r²SCAN+rVV10 predicts that a film of CuAu₃(111) (Pm-3m) on Ge₄As₂Te₇(0001) (R-3m) has a shortest distance across of 2.77 Å and an interface dipole of 0.88 eV.

r²SCAN+rVV10 predicts that P-3m1 PtSe2(0001) on Pnma SrTa2O6(101) has a shortest distance across of 2.94 Å and an interface dipole of 0.57 eV.

r²SCAN+rVV10 predicts that a film of CoPt(100) (P4/mmm) on yttrium oxide (110) (Ia-3) has a shortest distance across of 1.89 Å and an interface dipole of 2.36 eV.

r²SCAN+rVV10 predicts that P-421c Pd4Se(100) on F-43m CdTe(110) has a shortest distance across of 2.58 Å and an interface dipole of 0.42 eV.

r²SCAN+rVV10 predicts that a film of TiRu(111) (Pm-3m) on PbTi₃O₇(001) (P2₁/m) has a shortest distance across of 1.93 Å and an interface dipole of 0.52 eV.

r²SCAN+rVV10 gives a film of diyttrium carbide (10-14) (R-3m) on HZO(001) (P2₁) [ferroelectric hafnia (100)] a shortest distance across of 2.23 Å and an interface dipole of -1.22 eV.

r²SCAN+rVV10 gives Fm-3m ZrC(100) on Fm-3m HoN(100), fit 2 a shortest distance across of 2.53 Å and an interface dipole of 0.788 eV.

r²SCAN+rVV10 gives P63/mmc Zr(10-10) on Pmn21 Cu2CdSiS4(110) a shortest distance across of 2.57 Å and an interface dipole of -0.44 eV.